Calculated properties

| compound | space group | theory | remark | result |
|---|---|---|---|---|
| Y3PdZn2 | P4/mmm | MACE-MPA-0 (machine-learned potential) | - | cell volume V (6 atoms) 135.1 Å³; volume per atom 22.52 Å³ |
| MgAg2SiS4 | Fmm2 | PBEsol | - | cell volume V 674.9 Å³; number of atoms in the cell 32 |
| CsNa3In4Te8 | Cc | r²SCAN+rVV10 | - | cell volume V 2413 Å³; number of atoms in the cell 64 |
| Na4FeB2O6 | Pnnm | PBE+U | - | cell volume V 328.6 Å³; number of formula units Z 2 |
| RuNiAl | Cmcm | MACE-MPA-0 (machine-learned potential) | - | cell volume V (Z = 4) 155.0 Å³ |
| La3Cd2 | I4/mmm | r²SCAN+SOC | - | cell volume V (Z = 2) 315.1 Å³ |
| Ge3Si3P4As2 | Cm | PBE+D3(BJ) | - | cell volume V (24 atoms) 490.7 Å³ |
| BaNi2Ge2O7 | I4/mmm | r²SCAN | not the ground state | cell volume V 257.2 Å³; number of atoms in the cell 24 |
| SrGaB2O6 | R-3 | r²SCAN | - | cell volume V (hexagonal axes) 339.7 Å³; number of formula units Z 3 |
| Ru2CuAl | P4/mmm | vdW-DF-C09 | - | cell volume V (Z = 1) 51.56 Å³ |
| CaSc2BC3 | Cmcm | r²SCAN | - | cell volume V (Z = 4) 374.1 Å³; volume per atom 13.36 Å³ |
| RbCaBrI2 | P2_1/m | MACE-MPA-0 (machine-learned potential) | - | cell volume V 440.9 Å³; number of formula units Z 2; volume per atom 44.09 Å³ |